Simulation summary

| compound | symmetry | functional | reflectivity (450 nm) [%] | reflectivity (550 nm) [%] | reflectivity (633 nm) [%] | reflectivity (650 nm) [%] |
|---|---|---|---|---|---|---|
| NiCu5Zn2 | P4/mmm | r2SCAN | 60 | 69 | 75 | 76 |